Computed values

Task: estimate the PBEsol result for Au2Al2C3 (#160).
Answer: unit cell volume (hexagonal axes, Z = 3) 276.6 Å³

Q: What does M06-SX give for Zr2Ni4ZnAl (#164)?
A: The unit cell volume (Z = 1) is 115.3 Å³ and the volume per atom is 14.41 Å³.

Task: estimate the PBEsol result for Sb2Ti4O11 (#12).
Answer: unit cell volume 407.1 Å³ and number of formula units Z 2

Task: estimate the r²SCAN+rVV10 result for HfSiO4 (I41md).
Answer: unit cell volume (Z = 4) 242.9 Å³

Q: What does PET-OMat-S (machine-learned potential) give for Sc3In3AlGaN8 (P2/m)?
A: The unit cell volume is 184.5 Å³ and the number of formula units Z is 1.

Task: estimate the B3LYP result for zinc-blende cadmium sulfide.
Answer: unit cell volume (8 atoms) 213.1 Å³ and volume per atom 26.64 Å³

Q: What does optB88-vdW give for Ga2TeSe (#164)?
A: The unit cell volume is 227.2 Å³ and the number of atoms in the cell is 8.

Task: estimate the LDA result for SnSi3O8 (#160).
Answer: unit cell volume (hexagonal axes) 683.5 Å³ and number of formula units Z 3

Task: estimate the r2SCAN result for TaCu2Al3 (P4mm).
Answer: unit cell volume (Z = 1) 86.97 Å³

Q: What does PBEsol give for Mg2CdZnO4 (R-3m)?
A: The unit cell volume (hexagonal axes) is 248.3 Å³ and the number of formula units Z is 3.

Q: What does r2SCAN give for Mg3CdO4 (#65)?
A: The unit cell volume (16 atoms) is 165.6 Å³.

Q: What does PBEsol give for WSi5C6 (#156)?
A: The unit cell volume (Z = 1) is 128.8 Å³ and the volume per atom is 10.73 Å³.

Task: estimate the r2SCAN result for UAl2Si (#123).
Answer: unit cell volume (4 atoms) 73.12 Å³

Task: estimate the r²SCAN+rVV10 result for RhCdBi (#216).
Answer: unit cell volume 265.4 Å³, number of atoms in the cell 12 and volume per atom 22.12 Å³

Q: What does r2SCAN give for HgTi3S4 (P2)?
A: The unit cell volume is 1185 Å³ and the number of atoms in the cell is 64.

Task: estimate the PBEsol result for KNaZnCdSbP (P3m1).
Answer: unit cell volume 156.5 Å³ and number of atoms in the cell 6

Task: estimate the HSE06+D3(BJ) result for Te2Se (#160).
Answer: unit cell volume (hexagonal axes) 254.5 Å³, number of formula units Z 3 and volume per atom 28.28 Å³

Q: What does vdW-DF3-opt2 give for PbGe4S5 (#156)?
A: The unit cell volume is 217.7 Å³ and the number of atoms in the cell is 10.

Q: What does r2SCAN give for CaPdGe (P-62m)?
A: The unit cell volume (Z = 3) is 176.3 Å³.

Q: What does PBEsol give for ZrTiOSe (#187)?
A: The unit cell volume (Z = 2) is 114.0 Å³.

Q: What does r²SCAN+SOC give for ZrVAl2 (#123)?
A: The unit cell volume is 66.35 Å³ and the number of formula units Z is 1.

Q: What does PBEsol give for Ta4Mo (R-3m)?
A: The unit cell volume (hexagonal axes, 15 atoms) is 256.5 Å³.

Q: What does PBE give for Y3NbO7 (#63)?
A: The unit cell volume (44 atoms) is 584.1 Å³.

Task: estimate the PBEsol result for LiAgCu16 (#12).
Answer: unit cell volume (36 atoms) 420.3 Å³

Task: estimate the optB88-vdW result for In5GaAs2Sb4 (Cm).
Answer: unit cell volume (24 atoms) 804.5 Å³

Q: What does PET-OMAD-S (machine-learned potential) give for Cd2Zn2SSe3 (#156)?
A: The unit cell volume (8 atoms) is 194.9 Å³.

Task: estimate the r2SCAN result for NbW2Mo (Immm).
Answer: unit cell volume 130.2 Å³ and number of atoms in the cell 8

Q: What does PBEsol give for RuAl2 (#70)?
A: The unit cell volume is 328.8 Å³, the number of formula units Z is 8 and the volume per atom is 13.70 Å³.

Task: estimate the r2SCAN result for HfV3MoOs (R3m).
Answer: unit cell volume (hexagonal axes) 274.5 Å³ and number of formula units Z 3

Q: What does OFR2 give for SrPdSn2 (#63)?
A: The unit cell volume (16 atoms) is 411.0 Å³.

Task: estimate the r²SCAN+rVV10 result for La2InGe2 (#127).
Answer: unit cell volume 261.4 Å³, number of formula units Z 2 and volume per atom 26.14 Å³

Q: What does HSEsol give for Mn6Bi3Se2S (#12) (remark: not the ground state)?
A: The unit cell volume (Z = 2) is 520.8 Å³.